FrLiI2 (P4/nmm) was studied in r2SCAN+rVV10, where its mean Bader basin volume (Fr) equals 45.7 Å³, its mean Bader basin volume (Li) equals 4.2 Å³ and its mean Bader basin volume (I) equals 56.4 Å³. Within r2SCAN meta-GGA, Cs2RbMnH6 (I4/mmm) is found to have a mean Bader basin volume (Cs) of 37.7 Å³, a mean Bader basin volume (Rb) of 27.6 Å³, a mean Bader basin volume (Mn) of 11.9 Å³ and a mean Bader basin volume (H) of 12.8 Å³. TiCoCuGa (F-43m) was studied in r2SCAN meta-GGA, where its mean Bader basin volume (Ti) equals 9.8 Å³, its mean Bader basin volume (Co) equals 14.3 Å³, its mean Bader basin volume (Cu) equals 13.6 Å³ and its mean Bader basin volume (Ga) equals 13.9 Å³. Within r2SCAN meta-GGA, SrAg2In6 (P4/mmm) is found to have a mean Bader basin volume (Sr) of 21.3 Å³, a mean Bader basin volume (Ag) of 27.1 Å³ and a mean Bader basin volume (In) of 25.9 Å³. Within r2SCAN meta-GGA, Ti2NbNi2 (P4/mbm) is found to have a mean Bader basin volume (Ti) of 10.3 Å³, a mean Bader basin volume (Nb) of 18.8 Å³ and a mean Bader basin volume (Ni) of 16.5 Å³. Tl2InAlSe4 (C2) was studied in r2SCAN+rVV10, where its mean Bader basin volume (Tl) equals 31.6 Å³, its mean Bader basin volume (In) equals 20.6 Å³, its mean Bader basin volume (Al) equals 6.5 Å³ and its mean Bader basin volume (Se) equals 36.0 Å³. BiScS2 (P1) was studied in r2SCAN+rVV10, where its mean Bader basin volume (Bi) equals 33.1 Å³, its mean Bader basin volume (Sc) equals 10.1 Å³ and its mean Bader basin volume (S) equals 28.6 Å³. BaAu5 (P6/mmm) was studied in r2SCAN meta-GGA, where its mean Bader basin volume (Ba) equals 25.3 Å³ and its mean Bader basin volume (Au) equals 21.6 Å³. ScRu4B4 (I4_1/acd) was studied in r2SCAN meta-GGA, where its mean Bader basin volume (Sc) equals 10.4 Å³, its mean Bader basin volume (Ru) equals 14.8 Å³ and its mean Bader basin volume (B) equals 7.7 Å³. La3NiIn11 (P4/mmm) was studied in r2SCAN meta-GGA, where its mean Bader basin volume (La) equals 23.4 Å³, its mean Bader basin volume (Ni) equals 16.9 Å³ and its mean Bader basin volume (In) equals 26.8 Å³. ε-niobium mononitride (P6_3/mmc) was studied in r2SCAN meta-GGA, where its mean Bader basin volume (Nb) equals 11.5 Å³ and its mean Bader basin volume (N) equals 10.0 Å³. TiNi4Ir (F-43m) was studied in r2SCAN meta-GGA, where its mean Bader basin volume (Ti) equals 9.2 Å³, its mean Bader basin volume (Ni) equals 10.7 Å³ and its mean Bader basin volume (Ir) equals 18.7 Å³. BaAgAu4Sn2 (R-3m) was studied in r2SCAN meta-GGA, where its mean Bader basin volume (Ba) equals 27.5 Å³, its mean Bader basin volume (Ag) equals 15.8 Å³, its mean Bader basin volume (Au) equals 25.4 Å³ and its mean Bader basin volume (Sn) equals 22.2 Å³. Within r2SCAN meta-GGA, YCo4Sn4Ge2 (I-42m) is found to have a mean Bader basin volume (Y) of 15.1 Å³, a mean Bader basin volume (Co) of 13.5 Å³, a mean Bader basin volume (Sn) of 21.5 Å³ and a mean Bader basin volume (Ge) of 18.1 Å³. Within r2SCAN meta-GGA, La2Cu3AgAs4 (P-4m2) is found to have a mean Bader basin volume (La) of 21.9 Å³, a mean Bader basin volume (Cu) of 13.8 Å³, a mean Bader basin volume (Ag) of 18.9 Å³ and a mean Bader basin volume (As) of 22.3 Å³. Within r2SCAN+rVV10, HAsTeO5 (P2_1/c) is found to have a mean Bader basin volume (H) of 1.6 Å³, a mean Bader basin volume (As) of 7.7 Å³, a mean Bader basin volume (Te) of 15.6 Å³ and a mean Bader basin volume (O) of 14.9 Å³. Ca3Ni4In7 (C2/m) was studied in r2SCAN meta-GGA, where its mean Bader basin volume (Ca) equals 14.3 Å³, its mean Bader basin volume (Ni) equals 19.4 Å³ and its mean Bader basin volume (In) equals 24.3 Å³. Within r2SCAN meta-GGA, Hf4Rh7Sn6 (Im-3m) is found to have a mean Bader basin volume (Hf) of 14.6 Å³, a mean Bader basin volume (Rh) of 19.1 Å³ and a mean Bader basin volume (Sn) of 19.2 Å³. Hf3Ru4Ga (R-3m) was studied in r2SCAN meta-GGA, where its mean Bader basin volume (Hf) equals 12.4 Å³, its mean Bader basin volume (Ru) equals 19.4 Å³ and its mean Bader basin volume (Ga) equals 13.2 Å³. FeCuAl2 (P4/mmm) was studied in r2SCAN meta-GGA, where its mean Bader basin volume (Fe) equals 18.4 Å³, its mean Bader basin volume (Cu) equals 17.2 Å³ and its mean Bader basin volume (Al) equals 7.3 Å³. Within r2SCAN meta-GGA, HgCd4O5 (I4/m) is found to have a mean Bader basin volume (Hg) of 17.3 Å³, a mean Bader basin volume (Cd) of 13.9 Å³ and a mean Bader basin volume (O) of 12.0 Å³. Within r2SCAN+rVV10, Y4Rh3Bi8 (P-4m2) is found to have a mean Bader basin volume (Y) of 16.8 Å³, a mean Bader basin volume (Rh) of 21.3 Å³ and a mean Bader basin volume (Bi) of 32.0 Å³. V2W3Mo (C2/m) was studied in r2SCAN meta-GGA, where its mean Bader basin volume (V) equals 11.3 Å³, its mean Bader basin volume (W) equals 16.9 Å³ and its mean Bader basin volume (Mo) equals 16.4 Å³. Mg3Rh5Si2 (P4/mbm) was studied in r2SCAN meta-GGA, where its mean Bader basin volume (Mg) equals 5.6 Å³, its mean Bader basin volume (Rh) equals 22.5 Å³ and its mean Bader basin volume (Si) equals 9.7 Å³. La6AsSe2S3 (C2/m) was studied in r2SCAN+rVV10, where its mean Bader basin volume (La) equals 23.0 Å³, its mean Bader basin volume (As) equals 33.9 Å³, its mean Bader basin volume (Se) equals 32.6 Å³ and its mean Bader basin volume (S) equals 28.5 Å³. Within r2SCAN meta-GGA, Na3PdGa3O8 (R-3m) is found to have a mean Bader basin volume (Na) of 7.9 Å³, a mean Bader basin volume (Pd) of 10.9 Å³, a mean Bader basin volume (Ga) of 7.2 Å³ and a mean Bader basin volume (O) of 13.6 Å³. double perovskite Ba2GdRuO6 was studied in r2SCAN meta-GGA, where its mean Bader basin volume (Ba) equals 22.8 Å³, its mean Bader basin volume (Gd) equals 13.6 Å³, its mean Bader basin volume (Ru) equals 9.6 Å³ and its mean Bader basin volume (O) equals 13.3 Å³. Y3AuAl3Ge2 (P-62m) was studied in r2SCAN meta-GGA, where its mean Bader basin volume (Y) equals 16.0 Å³, its mean Bader basin volume (Au) equals 33.5 Å³, its mean Bader basin volume (Al) equals 13.6 Å³ and its mean Bader basin volume (Ge) equals 30.1 Å³. Within r2SCAN meta-GGA, SrCaMg2Au4 (R-3m) is found to have a mean Bader basin volume (Sr) of 20.2 Å³, a mean Bader basin volume (Ca) of 14.3 Å³, a mean Bader basin volume (Mg) of 7.4 Å³ and a mean Bader basin volume (Au) of 34.7 Å³. ZnGa8Al2 (P4/mmm) was studied in r2SCAN meta-GGA, where its mean Bader basin volume (Zn) equals 15.1 Å³, its mean Bader basin volume (Ga) equals 18.9 Å³ and its mean Bader basin volume (Al) equals 14.1 Å³. Mg4Pt2Au (R-3m) was studied in r2SCAN meta-GGA, where its mean Bader basin volume (Mg) equals 6.1 Å³, its mean Bader basin volume (Pt) equals 37.5 Å³ and its mean Bader basin volume (Au) equals 25.6 Å³. Within r2SCAN+rVV10, Ba3ZrAs3 (Cmce) is found to have a mean Bader basin volume (Ba) of 30.7 Å³, a mean Bader basin volume (Zr) of 17.3 Å³ and a mean Bader basin volume (As) of 43.4 Å³.